First-principles data

Task: estimate the DFT-HSE06 result for Ca<sub>3</sub>GeI<sub>8</sub> [R-3m].
Answer: calculated single-layer band gap 3.72 eV

Task: estimate the r²SCAN+rVV10 result for AsP<sub>5</sub> [Cm].
Answer: calculated single-layer band gap 1.10 eV

Task: estimate the DFT-HSE06 result for SnSe [Fmm2].
Answer: calculated single-layer band gap 1.68 eV

Q: What does DFT-HSE06 give for SrBiS<sub>2</sub>F [P4/nmm]?
A: The calculated single-layer band gap is 1.32 eV.

Task: estimate the r²SCAN+rVV10 result for MnPdTe<sub>4</sub> [P2/m].
Answer: calculated single-layer band gap 0.00 eV

Q: What does DFT-HSE06 give for TiAt<sub>2</sub> [P-3m1]?
A: The calculated single-layer band gap is 2.38 eV.

Task: estimate the DFT-HSE06 result for KNH<sub>2</sub>SeO<sub>3</sub> [P2<sub>1</sub>/c].
Answer: calculated single-layer band gap 6.01 eV